First-principles data

## tin carbide (SnC) (#156)
DFT-PBE results
unit cell volume: 101.5 Å³
number of formula units Z: 3

## layered lithium niobite
DFT-PBEsol results
unit cell volume (8 atoms): 75.09 Å³

## PbLi2Na2O4 (#12)
DFT-r2SCAN results
unit cell volume: 225.9 Å³
number of atoms in the cell: 18

## ZnCsPH4Br4 (#62)
DFT-r2SCAN results
unit cell volume: 1092 Å³
number of formula units Z: 4